Computed values

Q: What does PET-OMat-S (machine-learned potential) give for orthorhombic Na2Zn2CTe (Pmm2)?
A: The volume of the conventional unit cell (6 atoms) is 130.6 Å³ and the volume per atom is 21.76 Å³.